r2SCAN run on Y₃Mg₃ZnAl₂ (P-62m, #189) finished: resistivity–mean free path product along the worst axis = 58.2 ×10⁻¹⁶ Ω m²
r2SCAN run on Mg₃Ag₄Zn (I4/mmm, #139) finished: resistivity–mean free path product along the worst axis = 10.3 ×10⁻¹⁶ Ω m²
r2SCAN run on Pd₈Au₂B (Imm2, #44) finished: resistivity–mean free path product along the worst axis = 18.1 ×10⁻¹⁶ Ω m²
r²SCAN+rVV10 run on Sr₆Ge₂NS (P2₁/c, #14) finished: resistivity–mean free path product along the worst axis = 155 ×10⁻¹⁶ Ω m², transport spin polarisation = -97 %